| Crystal | Symmetry | Case | Method | Remark | Result |
|---|---|---|---|---|---|
| chalcopyrite CuGaSe2 | I-42d | interstitial Se | DD-RSH-CAM | - | E(1+/0) - E_VBM 0.54 eV; E_CBM - E(1+/0) 1.46 eV |
| SnCr2ZnO6 | R3 | - | r2SCAN+U | - | Cr spin moment magnitude (with SOC) 2.46 μB; net spin moment μ_S from a spin-orbit calculation 6.00 μB per formula unit |
| BaSnxTi1−xO3 (x = 0.5)/LaInO3 heterojunction on BaSn0.5Ti0.5O3(001) | - | - | a dielectric-dependent hybrid with spin–orbit coupling | this method failed a lab check: barrier for electrons | barrier height for electrons going from BaSn0.5Ti0.5O3 to LaInO3 0.503 eV |
| Mn7BiO12 | Im-3 | - | r2SCAN | - | Mn spin moment magnitude (with SOC) 3.40 μB; net spin moment μ_S from a spin-orbit calculation 27.98 μB per formula unit |